compound	space group	theory	remark	Pugh ratio (K/G)	v_l [km s⁻¹]	speed of sound (transverse waves) [km s⁻¹]	average elastic wave velocity v_m [km s⁻¹]	Debye temperature T_D [K]	theoretical minimum κ_L [W m-1 K-1]
La₂YSe₃	P3̄m1	r²SCAN+rVV10	metallic, and in good metals electrons carry most of the heat	2.26	4.47	2.36	2.63	263	0.57
Y2Fe2Si2C	C2/m	DFT-r2SCAN	metallic, and in good metals electrons carry most of the heat	1.37	6.28	3.82	4.22	502	1.2
SrPdZn₂Al	Imm2	DFT-r2SCAN	metallic, and in good metals electrons carry most of the heat	2.94	4.09	1.98	2.22	243	0.60
Y2CrAgC	P4/mmm	DFT-r2SCAN	metallic, and in good metals electrons carry most of the heat	1.59	5.43	3.18	3.52	389	0.90